First-principles data

With r2SCAN+rVV10, we obtain for CsZrBrCl₆ (P1̄, triclinic) a cell volume V (Z = 1) of 283.9 Å³.